Computed values

Sr3MoO6 [#14], -2% (100) biaxial strain; DFT (PBEsol); E_strained − E_unstrained 5.213 meV/atom; mean in-plane stress σ∥ (positive = tensile) -2.646 GPa
TaNb9 [P4/mmm], +2% biaxial strain in the (001) plane, other dimensions held; r2SCAN meta-GGA (remark: doubtful); E_strained − E_unstrained 15.41 meV/atom
Cd5BeS3Te3 [Cm], -3.6% biaxial strain in the (001) plane; SevenNet-l3i5+D3(BJ) (machine-learned potential); E_strained − E_unstrained 11.93 meV/atom; mean in-plane stress σ∥ (positive = tensile) -1.950 GPa
NbAs [I41md], +2.25% shear strain between [001] and [110]; PET-OMat-S+D3(BJ) (machine-learned potential); E_strained − E_unstrained 2.863 meV/atom; shear stress component 2.296 GPa